Computed values

Calculations on scandium manganese aluminum oxide (Sc$_{2}$MnAlO$_{6}$) (space group R3) with PBEsol yield a unit cell volume (hexagonal axes) of 307.1 Å³, a number of atoms in the cell of 30 and a volume per atom of 10.24 Å³.
Calculations on sodium ferrate(V) (space group I$\bar{4}$2m) with r2SCAN+U yield a unit cell volume of 234.2 Å³ and a number of atoms in the cell of 16.
With r2SCAN+rVV10, we obtain for thallium holmium thulium sulfide (Tl$_{4}$HoTm$_{3}$S$_{8}$) (space group R$\bar{3}$m) a unit cell volume (hexagonal axes, Z = 3) of 1201 Å³.
With optB88-vdW, we obtain for antimony tribromide (space group C2/m) a unit cell volume (16 atoms) of 545.8 Å³.
Calculations on intermetallic LaAuIn (space group P$\bar{6}$2m) with r²SCAN yield a unit cell volume (9 atoms) of 229.0 Å³.
With r2SCAN+rVV10, we obtain for K2MgGeCl6 (space group Fm-3m) a unit cell volume (40 atoms) of 1042 Å³ and a volume per atom of 26.06 Å³.
With r²SCAN, we obtain for cesium radium titanium oxide (Cs$_{8}$RaTi$_{2}$O$_{9}$) (space group P1) a unit cell volume of 1022 Å³ and a number of atoms in the cell of 40.
Calculations on ZnCu$_{2}$GeTe$_{4}$ (space group I$\bar{4}$2m) with r2SCAN+rVV10 yield a unit cell volume (Z = 2) of 428.2 Å³.